## C4H12N6O3 (P-1, No. 2)
r2SCAN+rVV10 results
volume of the conventional unit cell: 424.5 Å³
number of formula units Z: 2
volume per atom: 8.490 Å³

## Co3Fe (Fm-3m, No. 225)
DFT-r2SCAN results
volume of the conventional unit cell: 178.9 Å³
number of atoms in the cell: 16
volume per atom: 11.18 Å³

## IrTa3B4 (Pmmm, No. 47)
DFT-PBE results
cell volume V (Z = 1): 88.00 Å³

## LaPtGe2Al (I4mm, No. 107)
AM05 results
unit cell volume: 197.4 Å³
number of formula units Z: 2

## Zr2AcCsO6 (Pmma, No. 51)
DFT-r2SCAN results
volume of the unit cell (20 atoms): 296.8 Å³

## InTe (P-6m2, No. 187)
PBE+D3(BJ) results
volume of the unit cell (Z = 4): 281.5 Å³
volume per atom: 35.18 Å³

## TaTe2 (Pnma, No. 62)
PBE+D3(BJ) results
volume of the conventional unit cell: 306.4 Å³
number of formula units Z: 4

## ZnCu5Au4 (C2/m, No. 12)
DFT-PBEsol results
unit cell volume (Z = 2): 278.1 Å³

## AuCl (I4_1/amd, No. 141)
DFT-PBEsol results
cell volume: 393.6 Å³
number of atoms in the cell: 16
volume per atom: 24.60 Å³

## Nb2Co (I4/mcm)
BLYP results
unit-cell volume (12 atoms): 193.9 Å³

## CdLi2SiTe4 (C2/m, No. 12)
HSE06+D3 results
unit cell volume: 837.4 Å³
number of atoms in the cell: 32
volume per atom: 26.17 Å³

## BaB2O3F2 (P31m)
DFT-PBE results
unit-cell volume (8 atoms): 90.40 Å³

## ZrHf2C2N (P3m1, No. 156)
PET-OMat-S (machine-learned potential) results
unit cell volume (Z = 1): 74.59 Å³
volume per atom: 12.43 Å³

## CuYOS (P4/nmm, No. 129)
DFT-r2SCAN results
unit cell volume (Z = 2): 121.1 Å³
volume per atom: 15.14 Å³

## NaH2OCl (Cmcm, No. 63)
DFT-PBEsol results
cell volume (Z = 8): 549.4 Å³

## Sc4Co3 (R-3m)
DFT-r2SCAN results
unit cell volume (hexagonal axes, 21 atoms): 351.3 Å³